Computed values

YPt4CuGa2 (R-3m) by DFT-r2SCAN -> volume-specific absorption cross-section σ_abs/V of a small sphere in H₂O (400–700 nm) 19 μm²/μm³, volume-specific absorption cross-section σ_abs/V of a small sphere in H₂O (700–1350 nm) 4.0 μm²/μm³
LaCrRuO6 (P-1), 99Ru Mössbauer parameters by DFT-r2SCAN -> isomeric shift of ruthenium referred to Ru metal 0.05 mm/s, ruthenium nuclear quadrupole coupling e²Qq 0.48 mm/s, electric field gradient Vzz at Ru 6.19 ×10²¹ V/m², electric field gradient asymmetry η at the ruthenium nucleus 0.34